Computed values

1. V3W5 in Im-3m, cubic: DFT (r2SCAN) unit cell volume 237.2 Å³, number of formula units Z 2
2. AlIn2LiS5 in P21, monoclinic: DFT (PBE) volume of the unit cell (Z = 2) 438.3 Å³, volume per atom 24.35 Å³
3. CaMo3O(PO4)3 in P21/m: r2SCAN+U cell volume V 521.2 Å³, number of formula units Z 2, volume per atom 13.03 Å³
4. CsCl-type RuTi: DFT (PBE) unit cell volume 29.24 Å³, number of formula units Z 1
5. Al4MgSb5 in I-4, tetragonal: r2SCAN+rVV10 unit cell volume (Z = 2) 599.0 Å³
6. Y3Ni2PdAl3 in P-6: DFT (LDA) unit-cell volume 158.6 Å³, number of formula units Z 1
7. SSeSn in P3m1, trigonal: DFT (r2SCAN) conventional cell volume (Z = 1) 78.21 Å³, volume per atom 26.07 Å³
8. Hg2S3TeZn2 in C2, monoclinic: r2SCAN+rVV10 unit cell volume 387.7 Å³, number of formula units Z 2